Simulation summary

compound & symmetry & case & functional & remark & defect formation energy with E$_F$ halfway between the VBM and CBM [eV] \\
\hline
As2 La1 P3 & P2$_1$/m & selenium replacing phosphorus, site 2e at 0.28 0.25 0.93, in the growth that favours it most & r²SCAN with HSE06 band edges & further charges may be stable & 1.88 \\